First-principles data

Ni (001) deposited on rutile-type GeO2 (101) | r2SCAN+rVV10 (remark: this method failed a lab check: a work of adhesion's change between two substrates) | reversible work per unit area to separate the interface into two free surfaces: 2.21 J m-2 | work of adhesion (limited to the metal's work of cohesion): 2.21 J m-2 | angle of contact: 104 deg
Zr4CoP (P4/mcc), (101) surface, ending in 2 Zr over CoP | r²SCAN | outward shift δz of outer Zr atoms with respect to mid-slab: -0.15 Å
corundum (Al2O3), substitutional nitrogen impurity at the oxygen site | r²SCAN (remark: N_O(+4) may not be converged) | ε(3+/4+) − E_v: -0.63 eV
monoclinic AgF5Pd2 (No. 12) | r²SCAN (remark: has imaginary modes) | min. phonon freq. (imag. as negative): -51 cm^-1 | maximum phonon frequency: 550 cm^-1 | highest zone-centre LO frequency: 548 cm^-1
monoclinic F5InPd (No. 4) | r²SCAN | volume per atom: 13.3 A^3/atom
fcc Cu | r²SCAN | temperature coefficient of resistance (TCR) at 300 K: 0.37 % per K | ρ(77 K): 0.24 uOhm cm | resistivity of a 8 nm nanowire along the most favorable of the three axes at 300 K: 11 uOhm cm | current-weighted MFP at 300 K: 40 nm | Drude relaxation time at 300 K: 34 fs | electronic thermal conductivity from the Wiedemann–Franz law at 300 K: 430 W/(m K)
rhombohedral Br2CsIn (No. 166), +0.75% biaxial strain in the (0001) plane | B1WC | calculated direct band gap: 3.717 eV | strain energy E_s: 0.063 meV per atom | average of the two in-plane principal stresses (tension taken as positive): 0.097 GPa
monoclinic Ag4P2S7 (No. 15) | r²SCAN | calculated volume deformation potential of the minimum direct band gap: 0.27 eV | hydrostatic bulk modulus: 33.1 GPa
HfFe3Co8Ga4 (R-3m) | r²SCAN | Hf local moment: -0.17 Bohr magnetons
rhombohedral CaIn2O6Ti (No. 146), at 6 GPa | GGA-PBEsol | lowest optical-branch frequency at the BZ center (negative for an imaginary mode): 129.9 cm^-1 | orientationally averaged electronic relative permittivity ε_r,∞: 5.008 | direction-averaged n(0): 2.238 | extraordinary minus ordinary refractive index: -0.096
CsPt2Se3 (R-3m), holes | r2SCAN with spin–orbit coupling (remark: The undoped crystal's own electrons and holes change the coefficient by 10 μV/K or more up to 10¹⁹ per cm³ at 900 K, and the second set's often at heavier doping and lower temperature too. Those values, of which some even have their sign reversed, hang on the gap, and on giving electrons and holes the same relaxation time. r2SCAN usually makes a gap too narrow. HSE06 gives these bands a gap of 1.59 eV) | Seebeck coefficient at 300 K and a carrier concentration of 1e+18 cm⁻³: 640 μV/K | Seebeck coefficient at 300 K and a carrier concentration of 1e+19 cm⁻³: 442 μV/K | Seebeck coefficient at 300 K and a carrier concentration of 1e+20 cm⁻³: 249 μV/K | Seebeck coefficient at 300 K and a carrier concentration of 1e+21 cm⁻³: 87 μV/K
triclinic HgO3V (No. 2) | PET-OMat-S+D3(BJ) (machine-learned potential) | volume per atom: 14.9 A^3/atom
alpha-O7V2Zn2 (No. 15), substitutional manganese impurity at the zinc site | r2SCAN with HSE06 band edges | ε(+/2+) − E_v: 0.98 eV | E_c − ε(+/2+): 3.05 eV | ε(0/+) − E_v: 2.34 eV | E_c − ε(0/+): 1.69 eV
NaLi2AlF6 (R-3) | HSE | volume per atom: 10.6 A^3/atom
monoclinic LaMnSe3 (No. 14) | r2SCAN+rVV10 | spacing between the uppermost valence band and the next one of like spin: 0.07 eV
rhombohedral CuO3Os (No. 148) | rVV10+U (remark: doubtful: a missing or small moment may come from starting with too little spin, or none) | mean density of states in a window of roughly ±0.2 eV centred on E_F: 0.771 states/eV per atom
LiYF4 (I41/a) | HSEsol | G (polycrystalline average): 35.6 GPa | Young's modulus (isotropic average): 94.1 GPa | isotropic Poisson's ratio: 0.324 | elastic stiffness constant C11: 129 GPa | elastic stiffness constant C12: 57.3 GPa | elastic stiffness constant C13: 66.2 GPa [experimental value: shear modulus = 32 GPa, Young's modulus = 75.8 GPa (tetragonal), Poisson's ratio = 0.32, C11 = 121 GPa (tetragonal, single crystal, 298 K), C12 = 60.9 GPa (tetragonal, single crystal, 298 K), C13 = 52.6 GPa (single crystal)]
rhombohedral Hf5N8Sc3 (No. 166) | r²SCAN | mass per unit volume: 10.31 g/cc | decomposition energy (negative if stable): 1 meV per atom | atomization energy per atom: 7.24 eV atom⁻¹ | density of states at the Fermi level: 0.23 per eV per atom
MnAl0.5Ga0.5 (No. 123), disordered solid solution | r²SCAN | average magnitude of the local Mn spin moment (atomic spheres): 3.30 Bohr magnetons
rhombohedral As2Ge3Se6(01-18) surface (No. 166), outermost layer Se, subsurface As | r2SCAN+rVV10 | surface energy σ: 0.33 J m-2
tetragonal ordered Ga0.6Al0.4As(100) surface (No. 119), 4.0 Å film | r²SCAN | surface energy σ: 0.62 J m-2
monoclinic Ca5O6Sr (No. 12), substitutional iron impurity at the calcium site, site 4h at 0 0.17 0.5 | r2SCAN with HSE06 band edges | E_c − ε(2+/3+): 5.04 eV | ε(+/2+) − E_v: 0.94 eV | E_c − ε(+/2+): 4.26 eV | ε(0/+) − E_v: 2.67 eV | E_c − ε(0/+): 2.52 eV
CuAlAt4 (I-4) | r2SCAN+rVV10 | E_f: -0.34 eV atom⁻¹
zircon-type YAsO4 (I41/amd), Cl on O's site | r2SCAN with HSE06 band edges (remark: further charges may be stable) | ε(-/+) − E_v: 3.58 eV | E_c − ε(-/+): 2.53 eV